DFT results

With r2SCAN, we obtain for a-La0.5Ti0.5O1.07N0.46 on top of GaN (remark: a learned potential made the glass) a dielectric film density of 5.058 g/cc and an optical permittivity of the dielectric of 5.132.